First-principles data

vdW-DF-cx run on TlOH (space group Pnma, orthorhombic) finished: net magnetization = 0.00 μ_B/atom